According to r2SCAN+U, cobaltous sulfate (CoSO₄) in P3₁21 has a ratio of bulk modulus to shear modulus of 1.95, a P-wave velocity VP of 3.86 km/s, a transverse speed of sound of 2.13 km/s, an average speed of sound of 2.37 km/s, a ΘD of 299 K and a minimum lattice thermal conductivity of 0.81 W/mK. At the B3LYP level, EuO in Fm-3m shows an enthalpy of formation of -2.9 eV per atom. When it is measured, the formation enthalpy is -592 kJ/mol (298 K).